formula; symmetry; method; optical absorption per unit volume of a small spherical particle in water between 400 and 700 nm [μm²/μm³]; optical absorption per unit volume of a small spherical particle in water between 700 and 1350 nm [μm²/μm³]
tetragonal LaNi₂SbP; P4/nmm; r²SCAN; 18; 6.8
hexagonal YNi₄Ga₆; P6̄m2; r²SCAN; 17; 4.3
tetragonal Sr₄SbAs; P4/mmm; r2SCAN+rVV10; 7.5; 11
orthorhombic Sc₆Ni₂Pd; Immm; r²SCAN; 18; 5.3